DFT results

monoclinic Nd5 O12 Ru2 (C2/m, #12)
functional: DFT-r2SCAN
remark: 4f moments left out
total magnetic moment per formula unit: 0.00 μB

rhombohedral La2 O6 Ti1 V1 (R-3, #148)
functional: r2SCAN+U
total magnetic moment per formula unit: 0.00 μB

trigonal Mn5 Pb1 Se1 Te5 (P3m1, #156)
functional: DFT-PBE
remark: another spin order may be lower
total magnetic moment per formula unit: 24.74 μB

tetragonal K1 Mg1 P1 (P4/nmm, #129)
functional: LAK
total magnetic moment per formula unit: 0.00 μB

tetragonal Ba1 F8 Hg2 (I422, #97)
functional: DFT-r2SCAN
total magnetic moment per formula unit: 0.00 μB

orthorhombic Cl3 Cs2 Cu1 I3 Mn1 (Fmm2, #42)
functional: r2SCAN+rVV10
remark: another spin order may be lower
total magnetic moment per formula unit: 4.0 μB

triclinic As4 B2 Ge1 O13 Si1 (P1, #1)
functional: r2SCAN0
total magnetic moment per formula unit: 0.00 μB

tetragonal B2 Mn3 Rh5 (P4/mbm, #127)
functional: DFT-r2SCAN
total magnetic moment per formula unit: 0.00 μB